| compound | symmetry | theory | result |
|---|---|---|---|
| ScInO3 | R-3, no. 148 | PBEsol | elastic modulus C13 77.13 GPa; elastic modulus C33 189.3 GPa; elastic modulus C44 47.29 GPa; isotropic Poisson ratio (VRH) 0.306; vL (polycrystal) 6.487 km s⁻¹; aggregate shear-wave velocity VS 3.432 km s⁻¹ |
| ZrIn2Si | I4/mmm, no. 139 | PBEsol | elastic modulus C13 51.34 GPa; elastic modulus C33 155.0 GPa; elastic modulus C44 37.25 GPa; polarization-averaged intraband plasma energy 5.337 eV; bare in-plane plasma frequency ωp,ab 5.249 eV; c-axis Drude plasma frequency 5.509 eV |
| BeCaO2 | I-42d | r2SCAN | elastic modulus C13 100.7 GPa; elastic modulus C33 129.4 GPa; elastic modulus C44 84.03 GPa; isotropic Poisson ratio (VRH) 0.319; vL (polycrystal) 7.991 km s⁻¹; aggregate shear-wave velocity VS 4.118 km s⁻¹ |
| CsMg2Cd2As3 | P4mm, no. 99 | PBEsol | elastic modulus C13 13.96 GPa; elastic modulus C33 38.21 GPa; elastic modulus C44 11.92 GPa; isotropic Poisson ratio (VRH) 0.246; vL (polycrystal) 3.303 km s⁻¹; aggregate shear-wave velocity VS 1.916 km s⁻¹ |